DFT results

| Crystal | Symmetry | Method | T_c (μ* = 0.10) [K] | T_c (μ* = 0.16) [K] |
|---|---|---|---|---|
| TiP-type zirconium monoarsenide | - | r2SCAN | 0.00 | 0.00 |
| orthorhombic Ta₅Si | Cmmm, no. 65 | r2SCAN | 0.98 | 0.20 |